Calculated properties

Q: What does r2SCAN give for intermetallic Ti2CrIr in No. 123?
A: The E above hull is 18 meV atom⁻¹, the cohesive energy is 5.56 eV/atom, the density of states at the Fermi level is 0.49 per eV per atom, the bare electronic specific heat coefficient γ is 4.60 mJ/(mol K²), the calculated density is 9.77 g/cm3 and the formation energy per atom including spin-orbit coupling is -0.568 eV/atom.